[PET-MAD, by thermodynamic integration] tetragonal Bi2SrZn in I4/mmm: m.p. (universal ML force field) = 812 K, latent heat of fusion (universal MLIP) = 52.4 kJ/mol, relative volume change upon melting from a universal machine-learning interatomic potential = 5.8 %
[PET-MAD, by thermodynamic integration] tetragonal C3NbTa2 in I4/mmm: m.p. (universal ML force field) = 3518 K, latent heat of fusion (universal MLIP) = 462.6 kJ/mol, relative volume change upon melting from a universal machine-learning interatomic potential = 13.8 %
[PET-MAD, by thermodynamic integration] cubic ordered W0.25Mo0.75 in Fm-3m: m.p. (universal ML force field) = 2467 K, latent heat of fusion (universal MLIP) = 45.7 kJ/mol, relative volume change upon melting from a universal machine-learning interatomic potential = 4.8 %